Computed values

Formula  Theory  Remark  Static permittivity of the film's bulk crystal along the normal  Electronic permittivity of the film's bulk crystal along the normal
pyrochlore-type La2Zr2O7(110) deposited on face-centered cubic Pt(110)  r2SCAN+rVV10  this method missed its lab check  28.1  4.48